Calculated properties

W-Ni-Al glass (37 at.% Ni and 11 at.% Al, balance W); r²SCAN (remark: a learned potential made the glass; some cells are partly ordered); vibrational contribution to the entropy at 300 K: 4.01 k_B per atom; energy of zero-point motion: 33.0 meV per atom
CoTaHf (Fmmm, #69); r²SCAN; E_above_hull: 104 meV per atom; atomization energy per atom: 6.52 eV atom⁻¹; N(E_F): 0.78 per eV per atom; γ_band: 5.52 mJ/(mol K²); ρ: 14.2 g/cm^3; SOC-corrected formation energy: -0.186 eV atom⁻¹
InNb3S6 (P63/mcm); r²SCAN; E_above_hull: 10 meV per atom; atomization energy per atom: 5.13 eV atom⁻¹; N(E_F): 0.36 per eV per atom; γ_band: 8.4 mJ/(mol K²); ρ: 4.87 g/cm^3
Fe2Pr5O12 (C2/m, #12); r2SCAN+U; E_above_hull: 77 meV per atom; N(E_F): 0.13 per eV per atom; γ_band: 5.5 mJ/(mol K²); ρ: 6.07 g/cm^3; net magnetic moment excluding 4f moments: 7 μB per formula unit
MnAgLiI4 (I-4, #82); r2SCAN+U+rVV10; C_V,m at 50 K: 96.6 J/(mol K); C_V,m at 100 K: 135.1 J/(mol K); C_V,m at 200 K: 161.0 J/(mol K); C_V,m at 298 K: 168.0 J/(mol K); C_V,m at 600 K: 172.9 J/(mol K); C_V,m at 1000 K: 174.3 J/(mol K)
Zn3Rh4Nb (P4/mmm, #123); r²SCAN; E_above_hull: 0.0 meV per atom; atomization energy per atom: 4.67 eV atom⁻¹; N(E_F): 0.24 per eV per atom; γ_band: 4.64 mJ/(mol K²); ρ: 10.47 g/cm^3
spinel Fe2CoO4 (Fd-3m, #227); r2SCAN+U; vibrational entropy S_vib at T = 50 K: 4.9 J/(mol K); vibrational entropy S_vib at T = 100 K: 24.5 J/(mol K); vibrational entropy S_vib at T = 200 K: 76.3 J/(mol K); vibrational entropy S_vib at T = 298 K: 125.3 J/(mol K); vibrational entropy S_vib at T = 600 K: 231.0 J/(mol K); vibrational entropy S_vib at T = 1000 K: 316.4 J/(mol K) [measured: standard entropy 34.1 cal/(mol K) (298 K)]
Ga5Tb3 (Pnma, #62); r²SCAN; E_above_hull: 25 meV per atom; N(E_F): 0.46 per eV per atom; γ_band: 8.64 mJ/(mol K²); ρ: 8.11 g/cm^3
luzonite (Cu3AsS4); r²SCAN; vibrational entropy S_vib at T = 50 K: 28.0 J/(mol K); vibrational entropy S_vib at T = 100 K: 83.2 J/(mol K); vibrational entropy S_vib at T = 200 K: 180.0 J/(mol K); vibrational entropy S_vib at T = 298 K: 250.4 J/(mol K); vibrational entropy S_vib at T = 600 K: 383.2 J/(mol K); vibrational entropy S_vib at T = 1000 K: 483.2 J/(mol K) [measured: Cu3AsS4 (phase not stated): standard entropy 278 J/(mol K) (298 K, EMF)]
Ni4MgP3 (P4/mmm, #123); r²SCAN; E_above_hull: 7 meV per atom; atomization energy per atom: 4.39 eV atom⁻¹; N(E_F): 0.53 per eV per atom; γ_band: 9.92 mJ/(mol K²); ρ: 5.82 g/cm^3
ZrIrCo4 (F-43m), +1.5% uniaxial strain along [001], other dimensions held; PBEsol+DMFT; γ_el: 97.26 mJ/(mol K²)
SrAsO3 (P1, #1); r²SCAN; vibrational entropy S_vib at T = 50 K: 15.5 J/(mol K); vibrational entropy S_vib at T = 100 K: 42.5 J/(mol K); vibrational entropy S_vib at T = 200 K: 89.0 J/(mol K); vibrational entropy S_vib at T = 298 K: 125.0 J/(mol K); vibrational entropy S_vib at T = 600 K: 200.0 J/(mol K); vibrational entropy S_vib at T = 1000 K: 260.5 J/(mol K)
CoW (P4/mmm, #123); PBEsol+DMFT; γ_el: 3.142 mJ/(mol K²)
NbPt (P4/mmm); PBEsol+DMFT; γ_el: 3.110 mJ/(mol K²)
V5Rb3O14 (P31m, #157); r²SCAN; vibrational entropy S_vib at T = 50 K: 73 J/(mol K); vibrational entropy S_vib at T = 100 K: 183 J/(mol K); vibrational entropy S_vib at T = 200 K: 374 J/(mol K); vibrational entropy S_vib at T = 298 K: 526 J/(mol K); vibrational entropy S_vib at T = 600 K: 847 J/(mol K); vibrational entropy S_vib at T = 1000 K: 1111 J/(mol K)
Gd4GeO8 (Pnma, #62); r²SCAN; C_V,m at 50 K: 49 J/(mol K); C_V,m at 100 K: 120 J/(mol K); C_V,m at 200 K: 212 J/(mol K); C_V,m at 298 K: 259 J/(mol K); C_V,m at 600 K: 304 J/(mol K); C_V,m at 1000 K: 316 J/(mol K)